Simulation summary

Task: estimate the r2SCAN+U result for O3-type FeNaO$_{2}$.
Answer: gap slope with pressure -10.5 meV/GPa, calculated gap slope with log volume 1.32 eV, calculated least direct gap slope with log volume 1.04 eV, log moment slope with log volume 0.01 and hydrostatic bulk modulus 126 GPa

Task: estimate the r2SCAN result for TiRhIrZn [F-43m].
Answer: interband ε2 (0.5 eV) 52, interband ε2 (0.75 eV) 47, interband ε2 (1 eV) 42, interband ε2 (1.25 eV) 38, interband ε2 (1.5 eV) 36 and interband ε2 (2 eV) 21